Within DFT-r2SCAN, KIn5S8 (space group C2/m) is found to have a distance to the next valence band of 0.05 eV.
K2TiTeS2 (space group Cmcm) was studied in r2SCAN+rVV10, where its distance to the next valence band equals 0.30 eV.